First-principles data

* TiCuGaAl (Pmmm): r²SCAN ρλ along the worst axis 15.9 ×10⁻¹⁶ Ω m²
* Ba2Mg3AlSn4 (P-4m2): r²SCAN shortest Mg–Sn bond length 2.84 angstrom, shortest Al–Sn bond length 2.90 angstrom, shortest Ba–Mg bond length 3.76 angstrom
* ordered Mg0.5Cd0.5S (P4/mmm, tetragonal): r²SCAN Cd 4d orbital occupancy per atom 10, normalized first moment of the occupied Cd 4d projected density of states about the VBM -8.01 eV, S 3p orbital occupancy per atom 5.4, normalized first moment of the occupied S 3p projected density of states about the VBM -2.47 eV
* Mn2CuSn2 (Pmma, orthorhombic): r²SCAN elastic constant C44 39.6 GPa, elastic constant C55 19.9 GPa, elastic constant C66 51.5 GPa
* MnGa2SeS3 (P1, triclinic): HSE06 theoretical bandgap energy 3.2 eV
* CaLa2Ni6Pt3 (R-3m, rhombohedral): r²SCAN+SOC magnetocrystalline anisotropy energy per unit volume 1.56 MJ/m³, magnetic anisotropy ΔE 0.32 meV per magnetic atom, total spin magnetisation (μ₀M_spin) 0.11 T
* Ca5Ag2Sn (I4/mcm, tetragonal): r²SCAN ε2^inter(3 eV) 5.3, ε2^inter(5 eV) 4.0
* Mg2Pt2In (Immm, orthorhombic): r²SCAN L* (CIELAB colour) 75, CIELAB red-green coordinate a* 3, b* (CIELAB color) 7, chroma (C*ab) 8